First-principles data

RuAsTe (P21/c) / DFT (r2SCAN) / V/N: 20 Å³/atom